{"formula": "LiNi2ZnH6", "sg": "P4/mmm", "xc": "DFT (r2SCAN)", "volume of the conventional unit cell (10 atoms) [Å³]": 67.40, "volume per atom [Å³]": 6.740}
{"formula": "K2EuGeSe5", "sg": "P2_1/c, #14", "xc": "r²SCAN+D4", "conventional cell volume (36 atoms) [Å³]": 1034}
{"formula": "B20 ruthenium monosilicide", "xc": "DFT (PBEsol)", "unit-cell volume [Å³]": 103.2, "number of formula units Z": 4}
{"formula": "Ba2Au2SnAs", "sg": "P-6m2", "xc": "DFT (PBEsol)", "unit cell volume (6 atoms) [Å³]": 172.5}
{"formula": "CuBi", "sg": "Pmma, #51", "xc": "optB86b-vdW", "volume of the unit cell [Å³]": 173.8, "number of formula units Z": 4}
{"formula": "ferric oxide", "sg": "R-3c, #167", "xc": "DFT (PBE)", "volume of the unit cell (hexagonal axes) [Å³]": 263.2, "number of atoms in the cell": 30, "volume per atom [Å³]": 8.774}
{"formula": "Ti2Rh6B", "sg": "Fm-3m, #225", "xc": "DFT (LDA)", "unit cell volume [Å³]": 465.1, "number of formula units Z": 4, "volume per atom [Å³]": 12.92}
{"formula": "Hf5VRu4", "sg": "P4/mmm", "xc": "DFT (r2SCAN)", "remark": "not the ground state; doubtful", "unit cell volume (Z = 1) [Å³]": 170.1}
{"formula": "Li3CuNb4O8", "sg": "P6_3/mmc, #194", "xc": "r²SCAN+rVV10", "unit cell volume [Å³]": 311.4, "number of atoms in the cell": 32, "volume per atom [Å³]": 9.730}
{"formula": "Ba2NbWO6", "sg": "Fm-3m, #225", "xc": "r²SCAN+U", "conventional cell volume (Z = 4) [Å³]": 555.6, "volume per atom [Å³]": 13.89}
{"formula": "Ir5InGa4", "sg": "P4/mmm", "xc": "DFT (r2SCAN)", "cell volume (10 atoms) [Å³]": 144.5, "volume per atom [Å³]": 14.45}
{"formula": "wurtzite cadmium sulfide", "sg": "P6_3mc, #186", "xc": "r²SCAN+rVV10", "cell volume V [Å³]": 100.2, "number of atoms in the cell": 4, "volume per atom [Å³]": 25.04}
{"formula": "Mg2SSe", "sg": "Ima2, #46", "xc": "PET-OMAD-S+D3(BJ) (machine-learned potential)", "volume of the conventional unit cell [Å³]": 752.5, "number of formula units Z": 8}
{"formula": "Ca2Pb3O8", "sg": "C2/m, #12", "xc": "DFT (r2SCAN)", "unit cell volume (Z = 2) [Å³]": 421.7}
{"formula": "ScAl4N5", "sg": "Imm2", "xc": "PET-MAD-S 1.6 (machine-learned potential)", "volume of the unit cell (20 atoms) [Å³]": 223.6}
{"formula": "NaGaSTe", "sg": "Cc, #9", "xc": "WC", "conventional cell volume (Z = 4) [Å³]": 440.6}
{"formula": "PdBe3B", "sg": "P2_13, #198", "xc": "DFT (r2SCAN)", "volume of the unit cell (20 atoms) [Å³]": 185.8}
{"formula": "KNaCaPb", "sg": "F-43m, #216", "xc": "DFT (r2SCAN)", "unit cell volume (16 atoms) [Å³]": 505.4}
{"formula": "Cr2UWO8", "sg": "P2, #3", "xc": "DFT (r2SCAN)", "unit cell volume (Z = 1) [Å³]": 136.0}
{"formula": "CuMoTe2Cl", "sg": "P-3m1, #164", "xc": "r²SCAN+rVV10", "volume of the conventional unit cell (Z = 2) [Å³]": 230.1}
{"formula": "L12 Co3Pt", "xc": "SevenNet-0 (machine-learned potential)", "unit cell volume (Z = 1) [Å³]": 48.76, "volume per atom [Å³]": 12.19}
{"formula": "ZrPtBe2", "sg": "Fm-3m, #225", "xc": "DFT (r2SCAN)", "cell volume (Z = 4) [Å³]": 208.2}
{"formula": "SrAl4", "sg": "I4/mmm, #139", "xc": "SevenNet-0 (machine-learned potential)", "cell volume [Å³]": 223.5, "number of atoms in the cell": 10}
{"formula": "YScGa", "sg": "P4/nmm", "xc": "HSEsol", "unit cell volume (6 atoms) [Å³]": 141.4, "volume per atom [Å³]": 23.56}